Computed values

tetragonal TiHf2Sr3O9 (space group P4/mmm) by MACE-MPA-0 (machine-learned potential) → cell volume 203.9 Å³, number of atoms in the cell 15
Ca3Nb3Ir6AlZn2 (space group F222) by MACE-MPA-0 (machine-learned potential) → volume of the conventional unit cell 1167 Å³, number of formula units Z 4
hcp Al (space group P63/mmc) by DFT (LDA) → cell volume V (2 atoms) 31.83 Å³
orthorhombic HfCs2Te3 (space group Cmcm) by r²SCAN+rVV10 → cell volume V (24 atoms) 1051 Å³
orthorhombic IrSbTe (space group Pmn21) by DFT-PBEsol → cell volume 136.8 Å³, number of formula units Z 2
LiPt3O6 (space group Cmmm) by DFT-r2SCAN → unit cell volume 225.0 Å³, number of formula units Z 2
rhombohedral Co3CrHf2 (space group R-3m) by DFT-r2SCAN → volume of the unit cell (hexagonal axes, 18 atoms) 255.1 Å³
LaGdPt (space group Pnma) by DFT-r2SCAN → volume of the conventional unit cell 326.6 Å³, number of atoms in the cell 12, volume per atom 27.22 Å³
rhombohedral Sn4CdTe5 (space group R-3m) by r²SCAN+rVV10 → unit-cell volume (hexagonal axes) 925.5 Å³, number of atoms in the cell 30
tetragonal IrW6Ta (space group P4/nmm) by DFT-r2SCAN → unit cell volume 256.6 Å³, number of atoms in the cell 16
orthorhombic SnCdMg2Se4 (space group Pmm2) by DFT-PBEsol → unit-cell volume (Z = 1) 179.7 Å³
rhombohedral Ga3In2N5 (space group R3m) by DFT (LDA) → volume of the unit cell (hexagonal axes) 384.2 Å³, number of formula units Z 3, volume per atom 12.81 Å³
elpasolite Cs2LiYCl6 (space group Fm-3m) by DFT-PBEsol → unit cell volume 1111 Å³, number of formula units Z 4
PbSi5Ge6 (space group P3m1) by MACE-MPA-0 (machine-learned potential) → cell volume 279.5 Å³, number of atoms in the cell 12
tetragonal GaAuSe2 (space group I-42m) by DFT-r2SCAN → unit-cell volume (Z = 4) 427.5 Å³
LaLuO3 (space group P3m1) by MACE-MPA-0 (machine-learned potential) → unit cell volume (5 atoms) 73.37 Å³
NaLiCdSnTe4 (space group I-4) by DFT-r2SCAN → volume of the conventional unit cell (16 atoms) 572.7 Å³
hexagonal NiCo (space group P-6m2) by DFT-r2SCAN → volume of the conventional unit cell (2 atoms) 21.18 Å³, volume per atom 10.59 Å³
CeOs4P12 (space group Im-3) by BLYP → unit-cell volume 565.4 Å³, number of formula units Z 2
rhombohedral Sn3Te2Se (space group R32) by PET-OMat-S (machine-learned potential) → unit cell volume (hexagonal axes) 566.6 Å³, number of formula units Z 3
Nb (space group I4/mmm) by r²SCAN+rVV10 → cell volume (2 atoms) 36.38 Å³
trigonal Cd2SrF6 (space group P-3m1) by DFT-PBEsol → unit cell volume 125.4 Å³, number of atoms in the cell 9
tetragonal CuLaOSe (space group P4/nmm) by r²SCANh → cell volume 145.2 Å³, number of formula units Z 2
monoclinic VNaO2 (space group C2/m) by r²SCAN+rVV10 → cell volume V (8 atoms) 81.23 Å³, volume per atom 10.15 Å³
rhombohedral BP (space group R3m) by DFT-r2SCAN → unit-cell volume (hexagonal axes) 210.1 Å³, number of formula units Z 9
orthorhombic MgAs2 (space group Pna21) by DFT-PBEsol → cell volume (12 atoms) 321.0 Å³
Rb2KI3Br6 (space group C2/m) by DFT-PBEsol → volume of the conventional unit cell 868.2 Å³, number of formula units Z 2
rhombohedral BiSc2Te (space group R-3m) by DFT-r2SCAN → unit cell volume (hexagonal axes) 316.1 Å³, number of atoms in the cell 12, volume per atom 26.34 Å³
D023 HfAl3 (space group I4/mmm) by LAK → unit cell volume 274.1 Å³, number of atoms in the cell 16
rhombohedral AlIn3P4 (space group R3m) by GFN1-xTB (tight binding) → unit cell volume (hexagonal axes) 602.8 Å³, number of formula units Z 3
monoclinic SnPbSr2O6 (space group P21/c) by DFT-PBEsol → cell volume V (Z = 2) 279.2 Å³
trigonal NaKCsAs (space group P-3m1) by DFT (LDA) → unit cell volume 263.9 Å³, number of atoms in the cell 8